Compound & Symmetry & Functional & Cell volume (20 atoms) [Å³] \\
\hline
triclinic Pb$_2$HgCrO$_6$ & P$\bar{1}$ & r²SCAN & 336.4 \\